Simulation summary

Within r²SCAN, amorphous Co0.71Ta0.18P0.11 (remark: a learned potential made the glass) is found to have a harmonic specific heat at 100 K of 0.179 kJ/(kg K), a harmonic specific heat at 150 K of 0.236 kJ/(kg K), a harmonic specific heat at 200 K of 0.267 kJ/(kg K), a harmonic specific heat at 250 K of 0.284 kJ/(kg K), a harmonic specific heat at 300 K of 0.294 kJ/(kg K) and a harmonic specific heat at 400 K of 0.305 kJ/(kg K).
Cl6GaNaPa (P-31c, No. 163) was studied in r2SCAN+rVV10 shifted to the HSE06 gap, where its direct-transition absorption onset at α = 1 × 10⁴ cm⁻¹ equals 4.63 eV, its computed absorption onset energy minus bandgap equals 1.25 eV, its direct-transition absorption onset at α = 10 × 10⁴ cm⁻¹ equals 5.40 eV, its α at 589 nm (direct transitions only) equals 0.00 per μm and its limiting efficiency of a 0.5-micrometre-thick solar cell based on the direct absorption spectrum equals 0.4 %.
Within r²SCAN, CCoFeGe2La2 (Cm, No. 8) is found to have an elastic constant C11 of 183 GPa, an elastic constant C12 of 32.7 GPa, an elastic constant C13 of 34.4 GPa, an elastic constant C22 of 181 GPa, an elastic constant C23 of 72.6 GPa and an elastic constant C33 of 129 GPa.
Ti3W2Zn (P4/mmm, No. 123) was studied in r²SCAN, where its mean density of states in a window of roughly ±0.2 eV centred on EF equals 1.123 states/eV per atom.
InGa3As2Sb2 (Amm2) (at 6 GPa) was studied in PBEsol (remark: without LO-TO splitting), where its top zone-centre optical mode equals 262 cm⁻¹.
Within r2SCAN + spin-orbit coupling, electron carriers in cubic Mg2Si (remark: The undoped crystal's own electrons and holes change the coefficient by 10 μV/K or more up to 10¹⁹ per cm³ at 600 K and up to 10¹⁹ at 900 K, and the second set's often at heavier doping and lower temperature too. Those values hang on the gap, and on giving electrons and holes the same relaxation time. r2SCAN usually makes a gap too narrow. HSE06 gives these bands a gap of 0.55 eV) is found to have a largest ratio of power factor to scattering time at 300 K of 14 ×10¹⁰ W/(m K² s), a largest ratio of power factor to scattering time at 600 K of 51 ×10¹⁰ W/(m K² s) and a largest ratio of power factor to scattering time at 900 K of 100 ×10¹⁰ W/(m K² s).
P3Y4 (R-3m, No. 166) was studied in r2SCAN+rVV10, where its real permittivity ε′ at 633 nm equals 1.2 and its absorptive part ε2 of the complex permittivity for 633 nm light equals 6.1.
A random alloy of LuV0.25Fe0.75O3 (Pnma) was studied in r2SCAN+U, where its average V–O nearest-neighbor distance equals 2.01 Å and its average Fe–O nearest-neighbor distance equals 2.02 Å.
Within r2SCAN+rVV10 with HSE06 band edges, a H interstitial defect (H_i) in Br3InK (P-3, No. 147) is found to have a no. of unpaired electrons for defect charge +1 of 0.00, a no. of unpaired electrons for defect charge 0 of 1 and a no. of unpaired electrons for defect charge -1 of 0.00.
CuAl2-type NiTa2 (I4/mcm, No. 140) was studied in r²SCAN, where its √⟨u_c²⟩ of Ta at 298 K equals 0.062 Å, its root mean square atomic displacement (Ta, ⊥ c, 298 K) equals 0.063 Å, its √⟨u_c²⟩ of Ni at 298 K equals 0.055 Å and its root mean square atomic displacement (Ni, ⊥ c, 298 K) equals 0.063 Å.
NbWCr2 (Fm-3m) was studied in r²SCAN, where its heat of formation equals 0.14 eV/atom.
Within r²SCAN, a (10-11)-oriented Mo2Nb2W3 surface (R-3m, No. 166) (Nb termination above Mo) is found to have a surface energy γ of 3.29 J/m2.